DFT results

compound; symmetry; method; remark; result
CsHgBe2F8; C2/m; r2SCAN meta-GGA; -; magnitude of the Hg spin magnetic moment with spin-orbit coupling 0.31 Bohr magnetons
monoclinic C6H6ClNO2; P2_1/m; r2SCAN+rVV10; -; "carbon 2p occupation number per atom 2.5; centroid of the occupied C 2p PDOS (E_VBM = 0) -5.21 eV; hydrogen 1s occupation number per atom 0.6; centroid of the occupied H 1s PDOS (E_VBM = 0) -6.33 eV; oxygen 2p occupation number per atom 4.6; centroid of the occupied O 2p PDOS (E_VBM = 0) -3.89 eV"
monoclinic Ga2MgSr2; C2/m; r2SCAN meta-GGA; -; "average Bader volume per Sr atom 22.9 Å³; average Bader volume per Mg atom 11.8 Å³; average Bader volume per Ga atom 43.0 Å³"
film of rutile-type RuO2(110) on cubic BAs(100); -; r2SCAN+rVV10; this method failed a lab check: work of separation; separation work 2.25 J/m2